DFT results

crystal; space group; system; method; remark; relative energy E_rel (FM-initialized state taken as zero) [meV per Ni atom]
Ni4PdPt2; C2/m; no spin; DFT-r2SCAN; doubtful: it includes the strain energy of another functional's geometry; 144.9